Q: What does r2SCAN+SOC give for SiB3 in Imma?
A: The S$_{undoped}$(900 K) with DOS scattering is -252 uV/K.

Task: estimate the r2SCAN meta-GGA result for tetragonal BaCu$_{4}$TiO(PO$_{4}$)$_{4}$ in P42$_{1}$2 (calculated at 600 K).
Answer: frequency at which the normalised accumulated lattice thermal conductivity reaches 50% 52 cm^-1 and frequency at which the normalised accumulated lattice thermal conductivity reaches 90% 281 cm^-1

Task: estimate the r2SCAN+rVV10 result for triclinic C$_{12}$H$_{13}$ClN$_{2}$O$_{4}$ in P$\bar{1}$.
Answer: volume per atom 9.2 Å^3/atom

Task: estimate the DSH result for Ge$_{In}$ in tetragonal Cu$_{2}$InAlTe$_{4}$ in I$\bar{4}$ (1/5 substitution) (remark: doubtful).
Answer: calculated width of the largest electronic gap close to E$_{F}$ 0.578 eV and net spin magnetic moment per cell 1 μ_B